Calculations on CuAu4Sn (No. 47) with r²SCAN yield a formation enthalpy of 0.0 eV per atom.

With r²SCAN, we obtain for Co3PtSi8 (No. 221) a formation enthalpy of -0.4 eV per atom.

Calculations on KAgNpBr6 (No. 163) with r2SCAN+U yield a formation enthalpy of -1.5 eV per atom.

With r2SCAN+rVV10, we obtain for Al2Po3 (No. 44) a formation enthalpy of -0.3 eV per atom.

Calculations on Sc4Ag3Al (No. 166) with r²SCAN yield a formation enthalpy of -0.3 eV per atom.

With r²SCAN, we obtain for Ca3CuIn3Si2 (No. 189) a formation enthalpy of -0.5 eV per atom.

With r²SCAN, we obtain for CsNbTeO6 (No. 91) a formation enthalpy of -2.1 eV per atom.

Calculations on Zr3In2Ga (No. 123) with HSE yield a formation enthalpy of -0.5 eV per atom.

With LAK, we obtain for Si4GeSn3 (R3) (remark: doubtful: it includes the strain energy of another functional's geometry) a formation enthalpy of 0.5 eV per atom.

With r²SCAN, we obtain for Na2AgPbF8 (No. 65) a formation enthalpy of -2.2 eV per atom.

With rSCAN, we obtain for In2Pb (No. 225) (remark: doubtful: it includes the strain energy of another functional's geometry) a formation enthalpy of 0.1 eV per atom.

Calculations on A15 Mo3Ge with SevenNet-0 (machine-learned potential) yield a formation enthalpy of -0.3 eV per atom. In the lab, it shows a formation enthalpy of -21 kJ/mol.

With SCAN, we obtain for Zn2SSe (Cm) (Cm order with 61% unlike pairs) (remark: doubtful: it includes the strain energy of another functional's geometry) a formation enthalpy of -0.9 eV per atom.

With r²SCAN, we obtain for Ba6SrCa5 (No. 12) a formation enthalpy of 0.0 eV per atom.

With MACE-MPA-0 (machine-learned potential), we obtain for Mg2Ag3Hg (P-3m1) a formation enthalpy of -0.2 eV per atom.

With r²SCAN, we obtain for CoGe (No. 62) a formation enthalpy of -0.1 eV per atom.

Calculations on Na3Tm2BiS6 (C2/m) with r²SCAN yield a formation enthalpy of -1.7 eV per atom.

Calculations on Sc2FeAl4Ge2 (No. 139) with r²SCAN yield a formation enthalpy of -0.5 eV per atom.

Calculations on theta-Fe4Al13 (No. 12) with r2SCAN+D3 yield a formation enthalpy of -0.2 eV per atom.

Calculations on ScNiAl2 (Cmcm) with HSE (remark: doubtful: it includes the strain energy of another functional's geometry) yield a formation enthalpy of -0.7 eV per atom.

Calculations on Ba2ScBiO6 (No. 148) with LDA (remark: doubtful: it includes the strain energy of another functional's geometry) yield a formation enthalpy of -2.8 eV per atom.

Calculations on TiTaGe2 (No. 47) with GGA-PBEsol yield a formation enthalpy of -0.3 eV per atom.

Calculations on Sc2In2AlN5 (R-3m) with SOGGA yield a formation enthalpy of -1.0 eV per atom.

With r2SCAN+rVV10, we obtain for B1 LaSe a formation enthalpy of -2.3 eV per atom. In experiments on it, the formation enthalpy is -405 kJ/mol (cubic, 298 K).